MgBa2Li6 [C2/m] | r2SCAN meta-GGA | volume of the conventional unit cell: 562.1 Å³ | number of formula units Z: 2
Y5C3P [Cm] | r2SCAN meta-GGA | volume of the conventional unit cell: 390.4 Å³ | number of formula units Z: 2
Co3Ta2MgSb3 [Cc] | r2SCAN meta-GGA | volume of the conventional unit cell: 626.0 Å³ | number of atoms in the cell: 36
Mo3AsP2 [R32] | DFT-LDA | volume of the conventional unit cell (hexagonal axes, 18 atoms): 260.3 Å³
KNaTiWN4 [I-4] | r2SCAN meta-GGA | volume of the conventional unit cell (Z = 2): 257.2 Å³
NbTaC2 [R-3m] | r2SCAN meta-GGA | volume of the conventional unit cell (hexagonal axes, 12 atoms): 134.3 Å³ | volume per atom: 11.19 Å³
AlIn2MgLa [I-4m2] | r2SCAN meta-GGA | volume of the conventional unit cell: 252.0 Å³ | number of atoms in the cell: 10
Zr3Si3N8 [Pm] | DFT (PBEsol) | volume of the conventional unit cell: 184.5 Å³ | number of atoms in the cell: 14
CdMgSeTe [Pmm2] | r2SCAN meta-GGA | volume of the conventional unit cell: 123.5 Å³ | number of formula units Z: 1
SrCdF4 [P4/mmm] | r2SCAN meta-GGA | volume of the conventional unit cell (6 atoms): 87.29 Å³ | volume per atom: 14.55 Å³
La15MoO16Se4S8 [Pmm2] | r²SCANh | volume of the conventional unit cell: 900.7 Å³ | number of atoms in the cell: 44 | volume per atom: 20.47 Å³
yttrium monochloride (YCl) [R-3m] | DFT-LDA | volume of the conventional unit cell (hexagonal axes, Z = 6): 305.1 Å³ | volume per atom: 25.42 Å³
CuPt2Ti [P4/mmm] | r²SCAN+SOC | volume of the conventional unit cell: 57.80 Å³ | number of formula units Z: 1 | volume per atom: 14.45 Å³
AlGa [P-3m1] | r2SCAN meta-GGA | volume of the conventional unit cell: 67.28 Å³ | number of formula units Z: 2
CaRh2 [Fd-3m] | DFT (PBEsol) | volume of the conventional unit cell: 412.7 Å³ | number of atoms in the cell: 24
Si3B4 [P-1] | r2SCAN meta-GGA | volume of the conventional unit cell (42 atoms): 539.3 Å³
TiCuS3 [P2_1/m] | rev-vdW-DF2 | volume of the conventional unit cell (10 atoms): 186.5 Å³ | volume per atom: 18.65 Å³
PaPbLiS4 [Imma] | r²SCAN+rVV10 | volume of the conventional unit cell: 743.7 Å³ | number of atoms in the cell: 28
RuZrSr2O6 [C2/m] | DFT (PBE) | volume of the conventional unit cell (Z = 2): 264.8 Å³
FrCmSe2 [R-3m] | r²SCAN+rVV10 | volume of the conventional unit cell (hexagonal axes): 409.6 Å³ | number of atoms in the cell: 12
Ni6Mn2Co [C2/m] | DFT (PBEsol) | volume of the conventional unit cell (Z = 2): 192.1 Å³
Ir2Mo5Nb [P-4m2] | DFT (PBEsol) | volume of the conventional unit cell (8 atoms): 122.7 Å³
CuAl3P2Te2 [P-4m2] | HSE06 hybrid DFT | volume of the conventional unit cell (8 atoms): 190.4 Å³
SrPbSnO4 [Cmcm] | MACE-MPA-0 (machine-learned potential) | volume of the conventional unit cell: 433.6 Å³ | number of formula units Z: 4